## Ac2BiScS6 [P21/c]
r2SCAN+rVV10 results
unit cell volume: 509.0 Å³
number of formula units Z: 2

## GeSiO4 [P21]
PET-OMAD-S (machine-learned potential) results
cell volume: 176.0 Å³
number of formula units Z: 2
volume per atom: 14.67 Å³

## InN
PBE results
unit cell volume (4 atoms): 63.91 Å³

## Hf4CN3 [C2/m]
PBEsol results
cell volume: 184.9 Å³
number of atoms in the cell: 16
volume per atom: 11.56 Å³

## PtAg3 [P63/mmc]
r²SCAN results
unit cell volume (Z = 2): 133.4 Å³
volume per atom: 16.67 Å³

## CaZrS3 [Pnma]
HSE06+D3 results
unit cell volume: 411.4 Å³
number of atoms in the cell: 20

## K2NiMnCl6 [P4/mmm]
r2SCAN+U+rVV10 results
unit-cell volume (10 atoms): 234.5 Å³

## Ag2ZnSnS4 [I-4]
PBEsol results
unit cell volume: 356.4 Å³
number of formula units Z: 2

## AlP3 [R-3m]
optPBE-vdW results
unit cell volume (hexagonal axes, 24 atoms): 423.2 Å³

## BeAg2I3Br [Cm]
SevenNet-l3i5 (machine-learned potential) results
conventional cell volume (14 atoms): 496.4 Å³
volume per atom: 35.46 Å³

## Ba3PoO6 [P21/c]
r²SCAN results
volume of the unit cell (Z = 2): 361.6 Å³

## BiSeI [P3m1]
rev-vdW-DF2 results
cell volume V (3 atoms): 103.9 Å³

## ordered In0.5Ga0.5Se [P-6m2]
LDA results
unit-cell volume: 202.4 Å³
number of atoms in the cell: 8
volume per atom: 25.30 Å³

## ordered Sn0.25Ge0.75 [I-42d]
r²SCAN results
cell volume V: 410.2 Å³
number of atoms in the cell: 16
volume per atom: 25.64 Å³

## Pt4GeSi3 [R3m]
PBEsol results
volume of the unit cell (hexagonal axes): 360.2 Å³
number of formula units Z: 3

## IrCoAl2 [P4/mmm]
SevenNet-l3i5 (machine-learned potential) results
unit cell volume (Z = 1): 50.10 Å³
volume per atom: 12.52 Å³

## TiMoCu [P4/nmm]
EAM (force field) results
cell volume V (6 atoms): 91.03 Å³

## Sc4HfAl2 [R-3m]
r²SCAN results
volume of the conventional unit cell (hexagonal axes): 449.6 Å³
number of atoms in the cell: 21

## cubic MoF6 [Im-3m]
LDA results
volume of the unit cell (Z = 2): 232.6 Å³

## Cs3Na(CO3)2 [P-3m1]
r²SCAN results
cell volume V: 222.2 Å³
number of atoms in the cell: 12
volume per atom: 18.52 Å³

## KCuGeP2 [I-4m2]
r²SCAN results
volume of the unit cell: 209.2 Å³
number of atoms in the cell: 10
volume per atom: 20.92 Å³

## NbSi15B8P8 [C2]
r2SCANh results
conventional cell volume (64 atoms): 983.7 Å³

## Zn3S2Te [P3m1]
PET-OMAD-S (machine-learned potential) results
unit cell volume (Z = 1): 131.9 Å³

## KCs3BrICl2 [P4/mmm]
PBEsol results
volume of the conventional unit cell: 357.5 Å³
number of formula units Z: 1